DFT results

Cu3Au-type Pd3Pb by DFT-PBEsol → volume of the unit cell (Z = 1) 65.80 Å³
FeSb2O6 (#136) by DFT-r2SCAN → unit cell volume 206.6 Å³, number of formula units Z 2
Hf2Ge (I4/mcm) by DFT-r2SCAN → unit cell volume (12 atoms) 230.3 Å³
In5Ga2P7 (indium gallium phosphide) (#160) by PBE0 → conventional cell volume (hexagonal axes) 1012 Å³, number of atoms in the cell 42, volume per atom 24.10 Å³
Ba2Ni3AgO6 (barium nickel silver oxide) (#69) by PBE+U → unit cell volume (Z = 8) 1437 Å³, volume per atom 14.97 Å³
Ni-Cu compound NiCu (#194) by DFT-PBEsol → volume of the conventional unit cell (4 atoms) 43.00 Å³
Pt-Au compound PtAu (#123) by DFT-PBEsol → volume of the unit cell 95.90 Å³, number of atoms in the cell 6, volume per atom 15.98 Å³
Ba3Sr3Be2O8 (R32) by DFT-r2SCAN → conventional cell volume (hexagonal axes) 772.8 Å³, number of formula units Z 3